r²SCAN run on BiHfSbO6(10-12) slab in P-31c, #163, terminated by 2 O over O finished: outer atoms move out from slab middle (O) = -0.06 Å
LDA run on TiSn3S6Se2 in R-3m (remark: doubtful: it includes the strain energy of another functional's geometry) finished: energy of formation = -0.63 eV/atom
r²SCAN run on Cu5Au2Ga2 in P-1, #2 finished: field gradient Vzz (Ga) = 7.17 ×10²¹ V/m², field gradient's asymmetry (Ga) = 0.97, quadrupole coupling size (Ga) = 29.6 MHz, highest NQR line (Ga) = 17.0 MHz
r2SCAN+rVV10 run on Fe7Co in Im-3m, #229 finished: density = 8.14 g/cm³, energy above competing phases = 7 meV/atom, cohesive energy = 4.99 eV/atom, states at Fermi level = 0.73 per eV per atom
HSE06 + spin-orbit coupling run on KCuZrS3 in Cmcm, #63, free holes finished: Seebeck coefficient at 900 K (doping 1e+18 per cm³) = 638 μV/K, Seebeck coefficient at 900 K (doping 1e+19 per cm³) = 440 μV/K, Seebeck coefficient at 900 K (doping 1e+20 per cm³) = 246 μV/K, Seebeck coefficient at 900 K (doping 1e+21 per cm³) = 91 μV/K
r2SCAN with HSE06 band edges run on gamma-MnP4, nitrogen incorporated on the phosphorus sublattice (NP), site 4a at 0.29 0.06 0.52 finished: zero phonon line (hole capture at charge -1) = 1.22 eV, relaxation energy (hole capture at charge -1) = 0.37 eV, mean phonon energy (hole capture at charge -1) = 37 meV, lower bound on the Huang Rhys factor (hole capture at charge -1) = 10.0, classical barrier to nonradiative capture (hole capture at charge -1) = 0.49 eV, emission peak if radiative (hole capture at charge -1) = 0.85 eV
r2SCANh run on Ag4In4PoO4(SeO4)7 in Cm finished: calculated band gap = 1.42 eV
r²SCAN run on AgMg2AlTe4 in I-42m, #121 finished: density = 4.46 g/cm³, energy above competing phases = 5 meV/atom, cohesive energy = 3.11 eV/atom
r²SCAN run on YMg6Zr in P4/mmm finished: bulk modulus = 48 GPa
r2SCAN shifted to the HSE06 gap run on Ac2CuOsO8 in P-1, #2 finished: refractive index at 589 nm (nearly perpendicular to the ab plane) = 2.19, refractive index at 589 nm (at 23° from a) = 2.98, refractive index at 589 nm (at 30° from b) = 3.21
r²SCAN run on G-phase Ti6Co16Si7 finished: mean on site force constant (Ti) = 114 N/m, mean on site force constant (Co) = 219 N/m, mean on site force constant (Si) = 222 N/m
r²SCAN run on HfRu4Zn2Ge in P4/mmm, #123 finished: interband ε2 (0.5 eV) = 91, interband ε2 (0.75 eV) = 42, interband ε2 (1 eV) = 30, interband ε2 (1.25 eV) = 21, interband ε2 (1.5 eV) = 14, interband ε2 (2 eV) = 12
r2SCAN + spin-orbit coupling run on FePSe in P21/c, #14, free holes (remark: The undoped crystal's own electrons and holes change the coefficient by 10 μV/K or more up to 10¹⁸ per cm³ at 300 K, up to 10²⁰ at 600 K and up to 10²⁰ at 900 K, and the second set's often at heavier doping and lower temperature too. Those values, of which some even have their sign reversed, hang on the gap, and on giving electrons and holes the same relaxation time. r2SCAN usually makes a gap too narrow. HSE06 gives these bands a gap of 0.94 eV) finished: highest power factor over relaxation time (300 K) = 6.5 ×10¹⁰ W/(m K² s), highest power factor over relaxation time (600 K) = 20 ×10¹⁰ W/(m K² s), highest power factor over relaxation time (900 K) = 27 ×10¹⁰ W/(m K² s)
r2SCAN+rVV10 run on Co (0001) bonded to PbWO4 (101) (scheelite structure) (remark: this method failed a lab check: a work of adhesion's change between two substrates) finished: work of separation = 0.68 J/m², work of adhesion (at most twice the metal's surface energy) = 0.68 J/m², contact angle = 137 degrees
r²SCAN run on Li2USeS2 in C2/m, #12 finished: site moments (U) = 1.93 μB, site moments (Se) = -0.07 μB, site moments (S) = -0.07 μB
LDA run on γ-MgH2 in Pbcn, #60, started as Pbcn finished: energy relative to the rutile structure = -2.47 meV/atom